First-principles data

Formula	Symmetry	System	Theory	κ_ph ∥ c (300 K, BTE, r2SCAN) [W/mK]
Na₂In₂Sb₇As	P2₁/m, #11	temperature: 300	r2SCAN meta-GGA	0.39